Calculated properties

Crystal & Symmetry & System & Functional & Median heat-carrier MFP [nm] & Median group speed of heat-conducting phonon modes [km/s] & Median lifetime of heat-carrying phonons [ps] \\
\hline
AuSe2O5 & C2/c & for T = 300 K & r2SCAN+rVV10 & 25 & 1.7 & 16 \\
ZnVO3 (zinc vanadium oxide) & Cmcm & for T = 300 K & r2SCAN+U & 41 & 3.8 & 10 \\